First-principles data

| crystal | symmetry | functional | result |
|---|---|---|---|
| TlLaW2O8 | C2/m | DFT-r2SCAN | hull distance 0.0 meV per atom; cohesive energy per atom 6.31 eV atom⁻¹; calculated density 7.91 g/cc; formation energy with SOC -2.564 eV atom⁻¹ |
| In0.4375Al0.5Ga0.0625Sb/In0.125Ga0.875As0.25Sb0.75 on Al0.6875Ga0.3125Sb(001) | - | HSE06 + SOC | conduction band step from In0.4375Al0.5Ga0.0625Sb to In0.125Ga0.875As0.25Sb0.75 -0.777 eV; valence band step from In0.125Ga0.875As0.25Sb0.75 to In0.4375Al0.5Ga0.0625Sb -0.078 eV; theoretical energy gap of In0.4375Al0.5Ga0.0625Sb 1.082 eV; theoretical energy gap of In0.125Ga0.875As0.25Sb0.75 0.227 eV |